We ran r2SCAN on rhombohedral Ag9Al5Zn in R3 and found that its unit-cell volume (hexagonal axes, Z = 3) is 803.6 Å³ and its volume per atom is 17.86 Å³.